cadmium magnesium zinc telluride Cd<sub>2</sub>MgZnTe<sub>4</sub> (space group #40) / PET-OMat-S (machine-learned potential) / volume of the conventional unit cell: 1092 Å³ / number of formula units Z: 4
intermetallic CoCu<sub>6</sub>Ga<sub>8</sub> (space group #221) / r²SCAN / volume of the conventional unit cell (15 atoms): 202.9 Å³
lithium strontium cadmium antimonide Li<sub>2</sub>SrCdSb<sub>2</sub> (space group #26) / PET-MAD-S 1.6 (machine-learned potential) / volume of the conventional unit cell (Z = 2): 317.2 Å³
intermetallic CoNiSn<sub>4</sub> (space group #123) / SevenNet-0 (machine-learned potential) / volume of the conventional unit cell (6 atoms): 122.9 Å³
zinc bismuth iodide Zn<sub>3</sub>BiI<sub>3</sub> (space group #6) / PET-OMat-S (machine-learned potential) / volume of the conventional unit cell: 263.5 Å³ / number of formula units Z: 1
Na<sub>2</sub>SrSiO<sub>4</sub> (space group #121) / MACE-MPA-0 (machine-learned potential) / volume of the conventional unit cell (Z = 2): 219.2 Å³
Al1 Cd1 Ir4 Si2 Sr4 (space group No. 107) / GGA-PBEsol / volume of the conventional unit cell: 560.2 Å³ / number of atoms in the cell: 24 / volume per atom: 23.34 Å³
barium scandium oxide BaScO<sub>3</sub> (space group #221) / r²SCAN / volume of the conventional unit cell: 72.90 Å³ / number of atoms in the cell: 5
Cs<sub>2</sub>Te (dicesium telluride) (space group #129) / GGA-PBE / volume of the conventional unit cell: 334.7 Å³ / number of atoms in the cell: 6 / volume per atom: 55.78 Å³
Ta3Al2 (space group P4/mbm) / r²SCAN / volume of the conventional unit cell: 167.5 Å³ / number of atoms in the cell: 10
iron zirconium fluoride FeZrF<sub>6</sub> (space group #148) / r2SCAN+rVV10 / volume of the conventional unit cell (hexagonal axes): 331.2 Å³ / number of atoms in the cell: 24 / volume per atom: 13.80 Å³
tantalum zinc antimonide TaZn<sub>2</sub>Sb (space group #119) / rSCAN / volume of the conventional unit cell (Z = 2): 135.3 Å³
silver bismuth fluoride Ag<sub>2</sub>BiF<sub>5</sub> (space group #62) / HSE / volume of the conventional unit cell (Z = 4): 502.4 Å³
intermetallic Al<sub>2</sub>Ni (space group #141) / MACE-MPA-0 (machine-learned potential) / volume of the conventional unit cell: 171.3 Å³ / number of formula units Z: 4
magnesium zinc telluride MgZn<sub>4</sub>Te<sub>5</sub> (space group #119) / vdW-DF2 / volume of the conventional unit cell (20 atoms): 659.5 Å³
FeB-type lanthanum monosilicide / PET-MAD-S 1.6 (machine-learned potential) / volume of the conventional unit cell: 203.9 Å³ / number of atoms in the cell: 8 / volume per atom: 25.48 Å³